First-principles data

crystal, space group, theory, mean imaginary part of the interband dielectric function from 800 to 2500 nm
CoZnGe, P42/mmc, r²SCAN, 11
Hf2TaC3 (hafnium tantalum carbide), No. 62, r²SCAN, 12
NbRuPtCu intermetallic, No. 47, r²SCAN, 39
BaAu2, P6/mmm, r²SCAN, 12
CaCu2Au4 intermetallic, No. 139, r²SCAN, 33